DFT results

silver zirconium fluoride (Ag2ZrF7) (C2/c) by r²SCAN (remark: elastically unstable) => stiffness coefficient c46 3.7 GPa
Rb2(OH)Br (P21/m) by r2SCAN+rVV10 => stiffness coefficient c44 18.1 GPa, stiffness coefficient c55 6.5 GPa, stiffness coefficient c66 4.7 GPa, stiffness coefficient c15 2.0 GPa, stiffness coefficient c25 -2.5 GPa, stiffness coefficient c35 -3.6 GPa
silver manganese sulfide (Ag3MnS4) (I-42m) by r²SCAN => stiffness coefficient c11 75.3 GPa, stiffness coefficient c12 59.5 GPa, stiffness coefficient c13 57.1 GPa, stiffness coefficient c33 62.8 GPa, stiffness coefficient c44 10.5 GPa, stiffness coefficient c66 12.6 GPa
strontium bismuth aluminum telluride (Sr2BiAlTe5) (Cmc21) by r2SCAN+rVV10 and r2SCAN => stiffness coefficient c44 13.9 GPa, stiffness coefficient c55 32.4 GPa, stiffness coefficient c66 18.5 GPa
Cu2MnSiS4 (Pmn21) by r²SCAN => stiffness coefficient c44 26.4 GPa, stiffness coefficient c55 26.5 GPa, stiffness coefficient c66 27.7 GPa
CaY2ZrN4 (P2/m) by r²SCAN => stiffness coefficient c44 125 GPa, stiffness coefficient c55 126 GPa, stiffness coefficient c66 135 GPa, stiffness coefficient c15 -5.2 GPa, stiffness coefficient c25 2.1 GPa, stiffness coefficient c35 -3.9 GPa
Sc8CO3N4 (R-3m) by r²SCAN => stiffness coefficient c11 405 GPa, stiffness coefficient c12 98.0 GPa, stiffness coefficient c13 95.7 GPa, stiffness coefficient c33 403 GPa, stiffness coefficient c44 149 GPa, stiffness coefficient c14 2.3 GPa
C8H2CdCl2O4 (P21/c) by r2SCAN+rVV10 => stiffness coefficient c46 0.4 GPa
MnCrTeO6 (C2/c) by r2SCAN+U => stiffness coefficient c11 317 GPa, stiffness coefficient c12 128 GPa, stiffness coefficient c13 76.6 GPa, stiffness coefficient c22 315 GPa, stiffness coefficient c23 90.2 GPa, stiffness coefficient c33 186 GPa
Y4Ni3Pt intermetallic (Pm) by r²SCAN => stiffness coefficient c44 27.3 GPa, stiffness coefficient c55 30.0 GPa, stiffness coefficient c66 38.1 GPa, stiffness coefficient c15 -3.7 GPa, stiffness coefficient c25 0.9 GPa, stiffness coefficient c35 -0.5 GPa
nickel vanadium oxide (NiV2O6) (C2/m) by r2SCAN+U => stiffness coefficient c11 130 GPa, stiffness coefficient c12 97.2 GPa, stiffness coefficient c13 26.3 GPa, stiffness coefficient c22 225 GPa, stiffness coefficient c23 88.0 GPa, stiffness coefficient c33 85.5 GPa
Ti3ON (R3c) by r²SCAN => stiffness coefficient c11 417 GPa, stiffness coefficient c12 121 GPa, stiffness coefficient c13 148 GPa, stiffness coefficient c33 391 GPa, stiffness coefficient c44 109 GPa, stiffness coefficient c14 -8.2 GPa
zinc nickel oxide (ZnNi9O10) (P-1) by r2SCAN+U => stiffness coefficient c24 9.2 GPa, stiffness coefficient c25 -9.8 GPa, stiffness coefficient c26 -11.3 GPa, stiffness coefficient c34 -6.2 GPa, stiffness coefficient c35 16.9 GPa, stiffness coefficient c36 -2.8 GPa
Y4SbTe2Se (P2/m) by r2SCAN+rVV10 => stiffness coefficient c44 58.5 GPa, stiffness coefficient c55 57.4 GPa, stiffness coefficient c66 39.5 GPa, stiffness coefficient c15 -24.2 GPa, stiffness coefficient c25 25.5 GPa, stiffness coefficient c35 0.7 GPa
manganese palladium fluoride (MnPd2F8) (C2/c) by r2SCAN+U => stiffness coefficient c44 6.1 GPa, stiffness coefficient c55 25.4 GPa, stiffness coefficient c66 11.5 GPa, stiffness coefficient c15 14.2 GPa, stiffness coefficient c25 2.5 GPa, stiffness coefficient c35 -23.6 GPa
GdCuAl intermetallic (P-62m) by r²SCAN => stiffness coefficient c11 136 GPa, stiffness coefficient c12 45.1 GPa, stiffness coefficient c13 69.5 GPa, stiffness coefficient c33 127 GPa, stiffness coefficient c44 69.4 GPa